First-principles data

Task: estimate the r2SCAN result for LaGd4N5 (R-3m).
Answer: net magnetic moment per formula unit 28.0 μB

Task: estimate the r2SCAN result for tetragonal CoPd$_{2}$Ni (P4/mmm) (remark: doubtful: it relaxed to a cell whose proportions differ from the given one's by over 8%).
Answer: magnetic moment 3.61 μB per formula unit

Q: What does r²SCAN+U+rVV10 give for TlSrMnCl6 (P-3)?
A: The magnetic moment per formula unit is 0.00 μB.

Task: estimate the r2SCAN result for Ba2RhSbO6 (Fm-3m).
Answer: magnetic moment per formula unit 0.00 μB

Q: What does HSE06 give for tetragonal Sc$_{3}$TiIn$_{4}$ (I4/mmm) (remark: another spin order may be lower)?
A: The magnetic moment per formula unit is 2.96 μB.

Q: What does r²SCAN+rVV10 give for rhombohedral CaPdF$_{6}$ (R$\bar{3}$)?
A: The net magnetic moment is 0.00 μB/formula unit.

Task: estimate the r2SCAN result for monoclinic ZrTi$_{2}$ (C2/m).
Answer: net magnetic moment per formula unit 0.00 μB

Task: estimate the HSE06+D3 result for tetragonal BeGa$_{2}$Se$_{4}$ (I$\bar{4}$).
Answer: total magnetic moment 0.00 μB/formula unit

Q: What does PBE give for cubic Mn$_{6}$ZnGaN$_{2}$ (Fm$\bar{3}$m) (remark: other calculations of this phase find no net moment)?
A: The total spin moment per formula unit is 7.21 μB.

Q: What does M06-SX give for CrTe5 (Cmcm) (remark: doubtful: the k-mesh, or the interpolation on it, may be too coarse; another spin order may be lower)?
A: The total spin moment is 2.25 μB/formula unit.

Task: estimate the r2SCAN result for Y4IrGa12 (Im-3m).
Answer: magnetic moment 0.00 μB per formula unit

Task: estimate the r2SCAN result for Ba2IrF8 (C2/m).
Answer: magnetic moment per formula unit 0.00 μB

Q: What does PBE+U give for tetragonal CsKMn$_{2}$F$_{8}$ (P4/n) (remark: another spin order may be lower)?
A: The magnetic moment is 8.00 μB/formula unit.

Task: estimate the r²SCAN+U result for monoclinic FeTiO$_{3}$F (Cc).
Answer: total spin moment 0.00 μB per formula unit

Task: estimate the r²SCAN+rVV10 result for orthorhombic MgHg$_{2}$Se$_{3}$ (Imm2).
Answer: magnetic moment per formula unit 0.00 μB

Q: What does r2SCAN give for orthorhombic Sc$_{6}$MnNi (Pnma)?
A: The total magnetic moment per formula unit is 0.02 μB.

Task: estimate the r²SCAN0 result for cubic CrSi (P2$_{1}$3).
Answer: magnetic moment 0.6 μB/formula unit

Task: estimate the LDA result for CeAu2Cd (Fm-3m).
Answer: total spin moment 0.00 μB per formula unit

Task: estimate the PBE result for trigonal Co$_{9}$Pd$_{5}$ (P3m1) (remark: another spin order may be lower).
Answer: net moment per formula unit 17.54 μB

Q: What does PBE give for rhombohedral FeHfO$_{3}$ (R$\bar{3}$)?
A: The net magnetic moment is 4.0 μB per formula unit.

Q: What does r²SCAN+rVV10 give for rhombohedral CoSc$_{3}$O$_{6}$ (R$\bar{3}$)?
A: The total spin moment per formula unit is 0.00 μB.

Q: What does r2SCAN give for hexagonal ScTaRe$_{3}$Al (P6$_{3}$mc)?
A: The total magnetic moment is 0.00 μB per formula unit.

Task: estimate the HSE06 result for rhombohedral MgCN$_{2}$ (R$\bar{3}$m).
Answer: total spin moment 0.00 μB/formula unit

Q: What does r2SCAN give for Co2Ti3N3 (I4/mmm)?
A: The net moment is 3.40 μB/formula unit.

Task: estimate the r²SCAN+rVV10 result for rhombohedral In$_{2}$Te (R$\bar{3}$m).
Answer: net moment 0.00 μB/formula unit

Task: estimate the r2SCAN result for orthorhombic Tl$_{4}$WO$_{5}$ (Aea2).
Answer: magnetic moment per formula unit 0.00 μB

Q: What does PBEsol give for monoclinic RuCoNi (P2$_{1}$/m) (remark: another spin order may be lower)?
A: The total magnetic moment is 1.40 μB per formula unit.

Q: What does r²SCAN-L give for rhombohedral Cu$_{3}$O$_{2}$ (R$\bar{3}$m)?
A: The magnetic moment is 0.85 μB per formula unit.

Q: What does optB86b-vdW give for hexagonal V$_{3}$Se$_{2}$Te$_{4}$ (P$\bar{6}$m2) (remark: another spin order may be lower)?
A: The magnetic moment is 2.64 μB per formula unit.

Q: What does r²SCAN+rVV10 give for monoclinic Ti$_{2}$Ni$_{3}$As$_{4}$ (P2$_{1}$/m)?
A: The magnetic moment per formula unit is 0.00 μB.

Q: What does r²SCAN+U give for Na2TiV2O6 (C2/m)?
A: The total magnetic moment per formula unit is 0.00 μB.

Task: estimate the r2SCAN result for monoclinic IrGe (C2/m).
Answer: total spin moment per formula unit 0.00 μB